Calculated properties

Compound  Symmetry  Case  Method  Result
IrCo₂PtAl₄  No. 166  -  HSE06  net spin moment 0.3 Bohr magnetons per atom
CaSc₂Cu₉  No. 166  -  r2SCAN  Im ε_inter at ħω = 3 eV 8.3; Im ε_inter at ħω = 5 eV 5.3
Ba₂AgO₃  No. 71  nitrogen substituting for oxygen (next to 2 Ag), substituted fraction x = 1/15  PBEsol  density of states within about 0.4 eV of the Fermi energy 0.182 states/eV per atom
LaNiRhGe₂  No. 119  -  r2SCAN  magnitude of the Ni quadrupole coupling constant 17.2 MHz; highest nuclear quadrupole resonance frequency of nickel 8.59 MHz; Rh-site Vzz -4.31 ×10²¹ V/m²; EFG asymmetry parameter η at the Rh site 0.00; Ge-site Vzz 7.99 ×10²¹ V/m²; EFG asymmetry parameter η at the Ge site 0.41